DFT results

Within r2SCAN meta-GGA, Rh3Ir2Pd [P4/mmm] is found to have a CIELAB lightness L* of 92, an a* coordinate in CIELAB color space of -1, a CIE 1976 b* coordinate of 3 and a CIELAB chroma of 3.